BiRuLa$_{3}$ (R3m, rhombohedral) by r2SCAN → cell volume V (hexagonal axes) 487.3 Å³, number of formula units Z 3
ZrCe$_{2}$Li$_{3}$S$_{6}$ (C2/m, monoclinic) by r2SCAN → cell volume V (24 atoms) 502.3 Å³
Cu$_{2}$SiS$_{3}$ (Cmc2$_{1}$, orthorhombic) by r2SCAN → cell volume V (Z = 4) 418.8 Å³
Al$_{3}$AuCa (I4mm, tetragonal) by r2SCAN → cell volume V 201.4 Å³, number of formula units Z 2, volume per atom 20.14 Å³
Sn5Zn2O7 (C2/m) by PBEsol → cell volume V (28 atoms) 450.2 Å³
AlAgIrZr (F-43m, cubic) by PBEsol → cell volume V 264.5 Å³, number of formula units Z 4, volume per atom 16.53 Å³
VTiO$_{4}$ (Pc, monoclinic) by PBEsol → cell volume V 120.5 Å³, number of atoms in the cell 12
Cu$_{4}$GeSb$_{3}$ (Pm-3m, cubic) by r2SCAN → cell volume V (8 atoms) 149.7 Å³
Pb3Zn3Se5Te (P3m1) by r2SCAN → cell volume V 370.9 Å³, number of formula units Z 1
Zn$_{2}$La$_{2}$I (P-6m2, hexagonal) by r2SCAN → cell volume V 143.2 Å³, number of formula units Z 1, volume per atom 28.64 Å³
ordered Ta$_{1.5}$Nb$_{1.5}$Pt (Pmm2, orthorhombic) by HSE06 → cell volume V (8 atoms) 137.1 Å³
CuTa (P-6m2, hexagonal) by EAM (force field) → cell volume V (Z = 1) 28.62 Å³
ZnPdLa$_{4}$ (F-43m, cubic) by r2SCAN → cell volume V 2865 Å³, number of formula units Z 16
ZrNi$_{2}$Ge$_{2}$ (I4/mmm, tetragonal) by r2SCAN → cell volume V (10 atoms) 146.5 Å³
ZnMo$_{3}$ (Pm-3n, cubic) by LDA → cell volume V 114.7 Å³, number of atoms in the cell 8
CuPdPt$_{2}$Sc$_{4}$ (R-3m, rhombohedral) by PET-OMat-S (machine-learned potential) → cell volume V (hexagonal axes, Z = 3) 428.3 Å³
LaIrSbO6 (P312) by r2SCAN → cell volume V 125.8 Å³, number of atoms in the cell 9, volume per atom 13.98 Å³
ZnMgO$_{2}$ (Pm, monoclinic) by rigid-ion Morse (force field) → cell volume V 142.6 Å³, number of formula units Z 3
CuSiP2 (P-4m2) by r2SCAN-L → cell volume V 70.53 Å³, number of atoms in the cell 4
antimony tribromide (SbBr$_{3}$) (P6$_{3}$, hexagonal) by r2SCAN+D3 → cell volume V (8 atoms) 287.5 Å³
MoFe$_{2}$O$_{6}$ (Pm, monoclinic) by r2SCAN+U → cell volume V (18 atoms) 247.1 Å³
ordered Sn$_{0.25}$Ge$_{0.125}$Si$_{0.625}$ (R3m, rhombohedral) by PET-OMat-S (machine-learned potential) → cell volume V (hexagonal axes, 24 atoms) 583.5 Å³
PtRhHf (Imm2, orthorhombic) by PET-OMAD-S (machine-learned potential) → cell volume V 97.06 Å³, number of atoms in the cell 6
HfFeSi (P4/nmm) by HISS → cell volume V 89.18 Å³, number of atoms in the cell 6
MnAg$_{24}$Sb$_{7}$O$_{32}$ (C2, monoclinic) by r2SCAN → cell volume V 1752 Å³, number of formula units Z 2
GaMgAgTe$_{3}$ (Cm, monoclinic) by r2SCAN → cell volume V (12 atoms) 382.0 Å³
TaNaSe$_{2}$ (P-6m2, hexagonal) by r2SCAN → cell volume V 81.24 Å³, number of atoms in the cell 4
LiSeAsS (Cm, monoclinic) by PET-OMat-S (machine-learned potential) → cell volume V (8 atoms) 168.0 Å³
BiTeCl (P3m1) by r2SCAN+D4 → cell volume V (Z = 1) 100.4 Å³, volume per atom 33.45 Å³
ordered Sr$_{0.25}$Ba$_{0.75}$S (P4/mmm, tetragonal) by WC → cell volume V 246.3 Å³, number of atoms in the cell 8
NiAs-type IrSn (P63/mmc) by revTPSS → cell volume V (4 atoms) 76.92 Å³, volume per atom 19.23 Å³
MoCr$_{3}$Nb$_{2}$ (R-3m, rhombohedral) by HSE06 → cell volume V (hexagonal axes, Z = 3) 259.0 Å³